Simulation summary

Ca-Mg-Zn compound Ca₆Mg₅Zn [Cmmm, #65] by r²SCAN -> mean net atomic charge of Ca from Bader analysis 1.21 e, mean net atomic charge of Mg from Bader analysis -1.11 e, mean net atomic charge of Zn from Bader analysis -1.73 e
Li₂ZrGeSe₄ [P2/m, #10] by r²SCAN -> mean net atomic charge of Li from Bader analysis 0.91 e, mean net atomic charge of Zr from Bader analysis 2.03 e, mean net atomic charge of Ge from Bader analysis 0.80 e, mean net atomic charge of Se from Bader analysis -1.16 e
LaAu₃Ge (lanthanum gold germanide) [Cm, #8] by r²SCAN -> mean net atomic charge of La from Bader analysis 1.76 e, mean net atomic charge of Au from Bader analysis -0.66 e, mean net atomic charge of Ge from Bader analysis 0.23 e
Tl₂ZrF₆ (thallium zirconium fluoride) [P4₂/mnm, #136] by r²SCAN -> mean net atomic charge of Tl from Bader analysis 0.91 e, mean net atomic charge of Zr from Bader analysis 2.87 e, mean net atomic charge of F from Bader analysis -0.78 e
ScAg₂Sb (scandium silver antimonide) [P4/mmm, #123] by r²SCAN -> mean net atomic charge of Sc from Bader analysis 1.52 e, mean net atomic charge of Ag from Bader analysis -0.32 e, mean net atomic charge of Sb from Bader analysis -0.88 e
GdZn₃As₃ (gadolinium zinc arsenide) [P6₃/mmc, #194] by r²SCAN -> mean net atomic charge of Gd from Bader analysis 1.70 e, mean net atomic charge of Zn from Bader analysis 0.59 e, mean net atomic charge of As from Bader analysis -1.16 e
CsKZnCl₄ (cesium potassium zinc chloride) [P2₁/m, #11] by r2SCAN+rVV10 -> mean net atomic charge of Cs from Bader analysis 0.88 e, mean net atomic charge of K from Bader analysis 0.87 e, mean net atomic charge of Zn from Bader analysis 1.14 e, mean net atomic charge of Cl from Bader analysis -0.72 e
Ca₂Cu₂Si (calcium copper silicide) [C2/c, #15] by r²SCAN -> mean net atomic charge of Ca from Bader analysis 1.32 e, mean net atomic charge of Cu from Bader analysis -0.76 e, mean net atomic charge of Si from Bader analysis -1.13 e